Computed values

r2SCAN with HSE06 band edges run on Ba2LaBiO6 (C2/m), Mg on La's site finished: transition level above valence band (+2/+1) = 1.13 eV, transition level below conduction band (+2/+1) = 2.36 eV, transition level above valence band (+1/-1) = 1.20 eV, transition level below conduction band (+1/-1) = 2.30 eV
DFT-HSE06 run on alpha-alumina, C_{Al}–Y_{Al} center (remark: C_Al–Y_Al(-3) can rearrange into a lower defect; C_Al–Y_Al(-3) is lower with its parts further apart; C_Al–Y_Al(-3) has rearranged away from the named sites; C_Al–Y_Al(-4) has rearranged away from the named sites; the host may rearrange around C_Al–Y_Al(-4)) finished: transition level above valence band (-3/-4) = 6.22 eV, transition level below conduction band (-3/-4) = 1.88 eV